Crystal	Symmetry	Theory	Calculated band gap [eV]
In1 K1 Rb2 Sb2	Ibam	r²SCAN+rVV10	1.15
Mg2 O5 W1	Cmcm	GW (G0W0@r²SCAN)	4.65
Cu1 Ga1 Ta4	I422	r2SCAN	0.00
As1 C1 N1 Ti3	P-3m1	r2SCAN	0.00